Simulation summary

## monoclinic AuSbTe in C2/c, temperature: 600, bands: hse06, doping: 19
Boltzmann transport in two models of scattering (r²SCAN's bands fitted to HSE06's, with spin-orbit coupling) results
two-signed thermoelectric power at T = 600 K: 0.0 μV/K